Calculated properties

DFT (r2SCAN) predicts that Y₂ZrRhPt₂Zn₃ (Amm2) has a Bader partial charge averaged over Y sites of 1.73 e, a Bader partial charge averaged over Zr sites of 1.72 e, a Bader partial charge averaged over Rh sites of -1.32 e, a Bader partial charge averaged over Pt sites of -1.88 e and a Bader partial charge averaged over Zn sites of -0.03 e. DFT (r2SCAN) gives CaNbO3 (R3c) a reflectance trough wavelength of 520 nm and a reflectance at the dip minimum of 1 %. DFT (r2SCAN) gives Sc8Pt4Cu2ZnCd (P2/m) an average volume per atom of 18 A^3/atom. r²SCAN with HSE06 band edges predicts that sodium on the silicon site (Na_Si) in disilicon dinitride oxide (Cmc2₁) has a (3-/2-) triple acceptor level above the valence band of 3.54 eV and a (3-/2-) triple acceptor level below the conduction band of 3.06 eV. DFT (r2SCAN) predicts that Sr2NiRh3Ga4 (P-4m2) has an incompressibility of 102 GPa. hybrid DFT (HSE06) gives barium metaborate (C2/c) a calculated Eg^dir of 6.53 eV. DFT (r2SCAN) predicts that Sr₂Rh₅Sn₄ (Fmmm) has an unscreened Drude plasma frequency ħω_p of 3.36 eV, an unscreened plasma energy (minimum over polarisation directions) of 1.98 eV, a lowest-energy plasmon of 11.73 eV, a plasmonic FOM (−Re ε/Im ε) at 633 nm of 0.19, an αs (opaque sample) of 45 % and a luminous transmittance T_lum for a 10 nm thin film of 37 %. hybrid DFT (HSE06) predicts that β-niobium oxide phosphate (P2₁/c) has a calculated bandgap of 4.1 eV.